First-principles data

BaMg2Al2N4 (Cm) by DFT-r2SCAN (remark: signs depend on the cell's orientation) => Pockels tensor component r62 -2.36 pm/V, Pockels tensor component r21 -1.91 pm/V, Pockels tensor component r33 1.53 pm/V, Pockels tensor component r31 0.88 pm/V, Pockels tensor component r53 0.71 pm/V, Pockels tensor component r11 0.71 pm/V
IrSnGaS₂ (Cm) by DFT-r2SCAN (remark: signs depend on the cell's orientation) => Pockels tensor component r51 1.37 pm/V, Pockels tensor component r13 1.30 pm/V, Pockels tensor component r42 1.17 pm/V, Pockels tensor component r33 0.61 pm/V
GaZn₃AgS₅ (P1) by DFT-r2SCAN (remark: signs depend on the cell's orientation) => Pockels tensor component r23 -0.19 pm/V, Pockels tensor component r32 0.18 pm/V, Pockels tensor component r42 -0.17 pm/V, Pockels tensor component r43 0.14 pm/V, Pockels tensor component r61 0.08 pm/V, Pockels tensor component r12 0.07 pm/V
HfBa₅N₄F₂ (Amm2) by DFT-r2SCAN (remark: signs depend on the cell's orientation) => Pockels tensor component r42 12.4 pm/V, Pockels tensor component r23 10.4 pm/V, Pockels tensor component r51 -6.75 pm/V, Pockels tensor component r33 -4.25 pm/V, Pockels tensor component r13 -3.97 pm/V
Cs2S3 (Cmc21) by r2SCAN and r2SCAN+rVV10 (remark: signs depend on the cell's orientation) => Pockels tensor component r33 -9.00 pm/V, Pockels tensor component r51 -5.46 pm/V, Pockels tensor component r13 -4.01 pm/V, Pockels tensor component r42 -2.12 pm/V, Pockels tensor component r23 -1.39 pm/V
BaSi₇N₁₀ (Pc) by DFT-r2SCAN (remark: signs depend on the cell's orientation) => Pockels tensor component r62 -0.39 pm/V, Pockels tensor component r23 0.31 pm/V, Pockels tensor component r13 0.28 pm/V, Pockels tensor component r33 0.26 pm/V, Pockels tensor component r53 0.17 pm/V, Pockels tensor component r51 0.16 pm/V
NbTaMgBa₃O₉ (P3m1) by DFT-r2SCAN (remark: signs depend on the cell's orientation) => Pockels tensor component r51 1.96 pm/V, Pockels tensor component r22 1.27 pm/V, Pockels tensor component r13 0.95 pm/V, Pockels tensor component r33 0.75 pm/V
Cd₃HgTe₄ (P4̄m2) by r2SCAN and r2SCAN+rVV10 (remark: signs depend on the cell's orientation) => Pockels tensor component r51 9.23 pm/V, Pockels tensor component r13 8.18 pm/V